Simulation summary

monoclinic Rb<sub>3</sub>Nd<sub>2</sub>AcSe<sub>6</sub> [C2/m, no. 12]; r²SCAN+rVV10 (remark: 4f levels left out); energy above hull 5 meV/atom; density 5.16 g/cm³; formation energy with spin-orbit coupling -2.033 eV/atom
orthorhombic Si<sub>2</sub>N<sub>2</sub>O [Cmc2<sub>1</sub>, no. 36], O<sub>N</sub>–B<sub>Si</sub> complex; DFT-r2SCAN; metastable transition level above valence band (0/-1) 5.47 eV; metastable transition level above valence band (-1/-2) 4.68 eV
AlB2-type VB<sub>2</sub>; DFT (LDA); density of states within about 0.2 eV of the Fermi level 0.383 states/eV per atom; mean Fermi velocity 5.141 10⁵ m/s
PdSeO3 [C2/m], interstitial Li; DD-RSH-CAM (remark: further charges may be stable); transition level above valence band (+1/0) 2.74 eV; transition level below conduction band (+1/0) 0.99 eV
Fm-3m HfB12(110) on F-43m TiNiSn(110); r²SCAN+rVV10 with HSE06 band edges (remark: this method failed a lab check: a barrier's change between two metals on one substrate); electron barrier 0.0812 eV; hole barrier 0.514 eV
Co2Pt3Ni2 [I4mm]; DFT-r2SCAN (remark: doubtful: it includes the strain energy of another functional's geometry); energy of formation -0.07 eV/atom
ordered MoTe0.5Se0.5S [#156], absolute temperature 600 K; r²SCAN+rVV10; frequency below which heat is carried (50%) 88 cm-1; frequency below which heat is carried (90%) 153 cm-1
Mn2Fe2HfZrSi4 [C222], +5.4% shear strain between [010] and [001]; SevenNet-0 (machine-learned potential) (remark: doubtful: it relaxed to a cell whose proportions differ from the given one's by over 8%); energy relative to the unstrained cell 7.803 meV/atom; shear stress 3.345 GPa
rhombohedral Bi<sub>2</sub>MgTe<sub>4</sub> [R-3m, no. 166]; r²SCAN + spin-orbit coupling (remark: The undoped crystal's own electrons and holes change the coefficient by 10 μV/K or more up to 10¹⁹ per cm³ at 600 K and up to 10²⁰ at 900 K, and the second set's often at heavier doping and lower temperature too. Those values, of which some even have their sign reversed, hang on the gap, and on giving electrons and holes the same relaxation time. r2SCAN usually makes a gap too narrow. HSE06 gives these bands a gap of 0.32 eV); undoped Seebeck coefficient (300 K) -182 μV/K; undoped Seebeck coefficient (600 K) -92 μV/K; undoped Seebeck coefficient (900 K) -55 μV/K
cubic RuAl(110)/orthorhombic In<sub>4</sub>Te<sub>3</sub>(010) interface; r²SCAN+rVV10 with HSE06 band edges (remark: this method failed a lab check: a barrier's change between two metals on one substrate); electron barrier 0.336 eV; hole barrier 0.130 eV
tetragonal U<sub>2</sub>Rh<sub>2</sub>Sn [P4/mbm, no. 127], +1.5% equibiaxial strain in (001); PET-OMat-S (machine-learned potential); volume 20.9 Å³/atom
Y2Ag3Sn [Fmmm]; DFT-r2SCAN; states at the Fermi level 0.57 per eV per atom
monoclinic K<sub>3</sub>VO<sub>2</sub>(SO<sub>4</sub>)<sub>2</sub> [P2<sub>1</sub>, no. 4]; DFT-r2SCAN; strongest infrared line 1176 cm-1; strongest infrared line's intensity 814 km/mol; total infrared intensity 6760 km/mol; highest polar longitudinal frequency 1295 cm-1
rhombohedral LiScSn<sub>2</sub>O<sub>6</sub> [R3, no. 146]; rigid-ion Morse (force field); volume 11.5 Å³/atom
kesterite-type ZnAg2GeS4, F_{S}; r²SCAN with HSE06 band edges; transition level above valence band (+1/-1) 1.39 eV; transition level below conduction band (+1/-1) 0.77 eV
monoclinic Sc<sub>3</sub>SiTe<sub>2</sub> [C2/m, no. 12]; DFT-r2SCAN; interband ε2 (3 eV) 10; interband ε2 (5 eV) 7.8
film of YIr on H-terminated diamond(111); DFT-r2SCAN; interface energy -0.06 J/m²
Fe2CoB2 [P4/mbm]; DFT-r2SCAN; bulk modulus 243 GPa
orthorhombic MoPd<sub>2</sub>Pt<sub>3</sub> [Cmmm, no. 65]; DFT-r2SCAN; unscreened plasma energy of free electrons 4.34 eV; least unscreened plasma energy over polarisations 3.53 eV; plasmonic quality −ε1/ε2 at 633 nm 0.28; sunlight absorbed by an opaque piece 30 %; daylight through a 10 nm film 10 %; width of hyperbolic range 0.00 eV
orthorhombic TbErAg<sub>2</sub>Se<sub>4</sub> [Cmm2, no. 35], point defect Sr<sub>Ag</sub>; r²SCAN with HSE06 band edges (remark: 4f levels left out); transition level above valence band (+1/0) 1.80 eV; transition level below conduction band (+1/0) 0.02 eV
monoclinic Co(IO<sub>3</sub>)<sub>2</sub>·4H<sub>2</sub>O [P2<sub>1</sub>/c, no. 14]; r²SCAN+rVV10; net moment 0.14 μB/atom
monoclinic Y<sub>2</sub>Ni [C2/m, no. 12]; DFT-r2SCAN; site moments (Ni) 0.06 μB
Cu8Ge [I4/mmm], at 5 GPa; DFT-r2SCAN; volume 11.5 Å³/atom
tetragonal Mg<sub>2</sub>PbSiP<sub>4</sub> [I-4, no. 82]; MACE-MPA-0 (machine-learned potential); volume 24.2 Å³/atom